DFT results

compound, space group, system, method, remark, result, measured
tetragonal RhCrSbO6, "P42nm, No. 102", -, r²SCAN+U, -, modulus of elasticity in shear 110 GPa; E 284 GPa, -
trigonal Sn2TeS6, "P-31m, No. 162", -, HSE06 + spin-orbit coupling, -, relaxation-time-normalized electrical conductivity of the undoped crystal at 900 K 0.0028 ×10¹⁸ per Ω m s, -
spinel Cr2HgS4, -, -, DFT-r2SCAN, -, T_C 117 K; mean-field estimate of the ordering temperature 245 K; Curie–Weiss temperature 245 K; magnon energy bandwidth 67 meV; magnon stiffness 32 meV Å²; exchange stiffness coefficient 0.57 pJ/m, Curie-Weiss temperature 142 K (spinel)
trigonal VPd2Se6, "P-3m1, No. 164", -, DFT-r2SCAN, the magnetic order is undecided, maximum magnetic moment on an individual atom 1.42 μB; μ_0M 0.06 T; spin polarization ratio at the Fermi energy (absolute value) 34 %; FM stabilisation energy against the most favourable competing order 0.0 meV per magnetic atom, -
Sc3Co2Al, P4/mmm, -, DFT-r2SCAN, -, L* 75; colour parameter a* -2; yellowness (b*) -4; C* 5, -
MgZrZn2, Fm-3m, "(110) surface, 6.9 Å film", DFT-HSE06, -, work function Φ 4.5 eV, -
trigonal OsMnKO6, "P312, No. 149", osmium-189 Mössbauer spectra, DFT-r2SCAN, -, isomer shift δ at the Os site referred to the iridium-189 source -1.79 mm/s, -
triclinic MnBaP2O7, "P-1, No. 2", -, r²SCAN+U, -, maximum sphere-projected spin moment 4.19 μB, -